Compound; Symmetry; Functional; Remark; Result
ilmenite nickel titanium oxide; -; HSE03; not the ground state; total magnetization 2.0 μB per formula unit
Cr3Hf2ZrN6; Amm2; PBEsol; another spin order may be lower; magnetic moment 7.68 μB per formula unit
Cs2LiGaF6; P-3m1; HSE06; -; net moment per formula unit 0.00 μB
KZrSnF7; Cmcm; r2SCAN+rVV10; -; net moment 0.00 μB/formula unit
W2MoCrN4; P-62m; r²SCAN; "doubtful; another spin order may be lower"; total magnetic moment 1.50 μB per formula unit
Al4SnO7; C2/c; r2SCAN+rVV10; -; M_tot per f.u. 0.00 μ_B
ScHf2Ge2; P4/mbm; r²SCAN; -; magnetic moment 0.74 μB per formula unit
Na2LiICl4; C2/m; r2SCAN+rVV10; -; net magnetic moment 0.00 μB/formula unit
Ba13Nb14O42; P-1; HSE06; -; magnetic moment per formula unit 4.36 μB
MnAs2; I212121; r2SCAN+rVV10; -; net moment 0.00 μB/formula unit
IrCo5; P-62m; PBEsol; -; net magnetic moment 7.99 μB/formula unit
Nb9Sn4C6; R-3m; r²SCAN; -; magnetic moment 0.00 μB/formula unit
TmAg2AsS4; C2; r2SCAN+rVV10; 4f moments left out; net magnetic moment 0.00 μB/formula unit
HB3O4; I212121; r²SCAN; -; total spin moment per formula unit 0.00 μB
AuGeTeO6; C2/c; r²SCAN; -; magnetic moment 0.00 μB/formula unit
SrIrO3; R-3c; r²SCAN; -; net moment per formula unit 1.0 μB
Fe2MnNi3B6; Amm2; PBEsol; another spin order may be lower; total magnetic moment 2.14 μB/formula unit
MgZr2B4C; R-3m; r²SCAN; -; total spin moment 0.00 μB per formula unit
PmMg12Bi9; Immm; r²SCAN; 4f moments left out; magnetic moment per formula unit 0.00 μB
Cs4Mg3Br4Cl6; Cmce; PBE0; -; magnetic moment 0.00 μB per formula unit
Cs4CoCl6; Cc; r2SCAN+U+rVV10; -; net moment per formula unit 3.00 μB
CaCrF4; I41md; PBE; -; total magnetic moment per formula unit 4.00 μB
hexagonal Al4SiC4; -; r2SCAN+rVV10; -; total magnetic moment per formula unit 0.00 μB
TaRh6Ga5; Cmmm; r²SCAN; the magnetic order is undecided; magnetic moment 0.70 μB per formula unit